formula  symmetry  theory  result
Nb-V-W compound Nb<sub>2</sub>V<sub>2</sub>W<sub>3</sub>  #12  DFT (r2SCAN)  Bader partial charge averaged over Nb sites 0.46 e; Bader partial charge averaged over V sites 0.57 e; Bader partial charge averaged over W sites -0.69 e
LiPtRhO4  Imma  DFT (r2SCAN)  Bader partial charge averaged over Li sites 0.91 e; Bader partial charge averaged over Pt sites 1.57 e; Bader partial charge averaged over Rh sites 1.37 e; Bader partial charge averaged over O sites -0.96 e